Computed values

TM run on Sr2Pd3AlSi4 (P-4m2), neutral silicon-on-palladium antisite defect (Si_Pd) (5-fold site), 30-atom supercell, elemental reference states (remark: doubtful: it includes the strain energy of another functional's geometry) finished: E_f = 0.6 eV